{"formula": "CrMoI2Cl4", "sg": "Fdd2", "xc": "r²SCAN+U+rVV10", "unit-cell volume (64 atoms) [Å³]": 1827}
{"formula": "C18H12Br2O2", "sg": "P21", "xc": "r²SCAN+rVV10", "cell volume (Z = 2) [Å³]": 715.4, "volume per atom [Å³]": 10.52}
{"formula": "RuPt", "sg": "P-6m2", "xc": "DFT-PBEsol", "volume of the unit cell [Å³]": 28.35, "number of atoms in the cell": 2}
{"formula": "TaAs", "sg": "P-62m", "xc": "DFT-PBEsol", "unit cell volume [Å³]": 117.6, "number of atoms in the cell": 6}
{"formula": "CdZnSn2Sb4", "sg": "I-4", "xc": "vdW-DF-cx", "volume of the unit cell [Å³]": 525.8, "number of formula units Z": 2, "volume per atom [Å³]": 32.86}
{"formula": "Cu2ZnPbSe4", "sg": "I-4", "xc": "PET-OMAD-S (machine-learned potential)", "unit cell volume (Z = 2) [Å³]": 372.8}
{"formula": "Zn10S6TeSe3", "sg": "P1", "xc": "PET-OMat-S+D3(BJ) (machine-learned potential)", "cell volume V [Å³]": 423.1, "number of formula units Z": 1, "volume per atom [Å³]": 21.15}
{"formula": "NaRhS2", "sg": "R-3m", "xc": "PET-MAD-S 1.6 (machine-learned potential)", "cell volume V (hexagonal axes) [Å³]": 211.1, "number of formula units Z": 3, "volume per atom [Å³]": 17.59}
{"formula": "SrYTiB2O7", "sg": "R3", "xc": "DFT-PBEsol", "unit cell volume (hexagonal axes) [Å³]": 602.9, "number of atoms in the cell": 36, "volume per atom [Å³]": 16.75}
{"formula": "CaSiAs2S6", "sg": "P1", "xc": "DFT-r2SCAN", "conventional cell volume (80 atoms) [Å³]": 2060}
{"formula": "Cs5P5Se12", "sg": "P-4", "xc": "PBE+D3", "volume of the unit cell [Å³]": 1437, "number of formula units Z": 2}
{"formula": "Cs3Mn2O4", "sg": "Fddd", "xc": "PBE+U", "conventional cell volume (72 atoms) [Å³]": 1493}
{"formula": "Ga2AlB2N5", "sg": "R3m", "xc": "PET-OMAD-S (machine-learned potential)", "conventional cell volume (hexagonal axes, 30 atoms) [Å³]": 269.2}
{"formula": "PbTaNbV2O11", "sg": "R3m", "xc": "DFT-r2SCAN", "conventional cell volume (hexagonal axes, Z = 3) [Å³]": 730.6}
{"formula": "BaIrGa", "sg": "P4/nmm", "xc": "DFT-r2SCAN", "volume of the conventional unit cell (Z = 2) [Å³]": 162.4}
{"formula": "ordered YP0.75Sb0.25", "sg": "Cmmm", "xc": "PET-MAD-S 1.6 (machine-learned potential)", "conventional cell volume (16 atoms) [Å³]": 393.9, "volume per atom [Å³]": 24.62}
{"formula": "MgGeO3", "sg": "C2/m", "xc": "rigid-ion Morse (force field)", "unit cell volume [Å³]": 221.6, "number of formula units Z": 4}
{"formula": "PdCoIn4", "sg": "P4/mmm", "xc": "DFT-PBEsol", "conventional cell volume [Å³]": 121.0, "number of formula units Z": 1, "volume per atom [Å³]": 20.17}
{"formula": "TaPt2Ni", "sg": "I4/mmm", "xc": "BEEF-vdW", "unit cell volume [Å³]": 119.6, "number of formula units Z": 2}
{"formula": "PbZrN2", "sg": "R-3m", "xc": "DFT-PBEsol", "unit cell volume (hexagonal axes) [Å³]": 174.0, "number of formula units Z": 3, "volume per atom [Å³]": 14.50}
{"formula": "pyrite-type RuTe2", "xc": "DFT-PBEsol", "unit cell volume (Z = 4) [Å³]": 259.1}
{"formula": "NaSnF2Br", "sg": "P21/m", "xc": "DFT-PBEsol", "unit-cell volume (Z = 2) [Å³]": 204.2}
{"formula": "Mg6IrGa2", "sg": "P-62m", "xc": "DFT-r2SCAN", "volume of the unit cell (Z = 1) [Å³]": 168.2}
{"formula": "RbNbI6", "sg": "R-3", "xc": "PET-OMAD-S (machine-learned potential)", "unit cell volume (hexagonal axes, 24 atoms) [Å³]": 924.5}